First-principles data

Sr2Au3Al (Fmmm)
functional: r²SCAN
interband imaginary permittivity ε″ at 0.5 eV: 62
interband imaginary permittivity ε″ at 0.75 eV: 30
interband imaginary permittivity ε″ at 1 eV: 19
interband imaginary permittivity ε″ at 1.25 eV: 12
interband imaginary permittivity ε″ at 1.5 eV: 18
interband imaginary permittivity ε″ at 2 eV: 12

Ta6MoFe (I4/mmm)
functional: r²SCAN
DOS at EF with SOC: 0.71 per eV per atom

Mn3Al2Si3O12 garnet
functional: r²SCAN
Mn spin moment: 4.32 Bohr magnetons

wurtzite GaN, beryllium-for-gallium substitution
functional: HSE06
remark: shallow levels aren't counted
most positive stable charge state: 0 e
lowest stable q: -1 e

CoGeS (P2_1/c)
functional: HSE06 with spin–orbit coupling
300 K undoped thermopower along the axis of third-highest σ: 573 μV/K
600 K undoped thermopower along the axis of third-highest σ: 293 μV/K
900 K undoped thermopower along the axis of third-highest σ: 196 μV/K

La3BeAlS7 (P6_3), beryllium monovacancy
functional: r2SCAN with HSE06 band edges
remark: further charges may be stable
ZPL (e⁻ capture at q = +2): 1.89 eV
E_rel (e⁻ capture at q = +2): 1.43 eV
average phonon energy for electron capture in charge state +2: 24 meV
lower-bound Huang-Rhys factor for capture of an electron by the defect with charge +2: 59.9
classical barrier for nonradiative electron capture in the +2 charge state: 0.04 eV

a-La2O3-TeO2 (molar ratio 36.1:63.9)
functional: r2SCAN+rVV10
remark: a learned potential made the glass
ρ: 5.80 g/cc

Ag2Ru2O7 (Fd-3m)
functional: r²SCAN
R at λ = 450 nm: 32 %
R at λ = 550 nm: 47 %
R at λ = 633 nm: 47 %
R at λ = 650 nm: 47 %

Ta5Hf4Ni (P4/mmm)
functional: HSE06
formation energy per atom: 0.1 eV atom⁻¹

HfZrO4 (Pc), Mg on Hf's site next to Si on Hf's site, an ordered alloy
functional: HSE06
remark: the host may rearrange around Mg_Hf–Si_Hf(0)
total magnetization for charge state q = 0: 0 Bohr magnetons

MgMn3O7 (R-3), temp. 600 K
functional: r2SCAN+U
frequency at which the normalised accumulated lattice thermal conductivity reaches 50%: 89 cm-1
frequency at which the normalised accumulated lattice thermal conductivity reaches 90%: 181 cm-1

amorphous Mo72Ni16Nb12 alloy
functional: r²SCAN
remark: a learned potential made the glass; some cells are partly ordered
ρ: 9.64 g/cc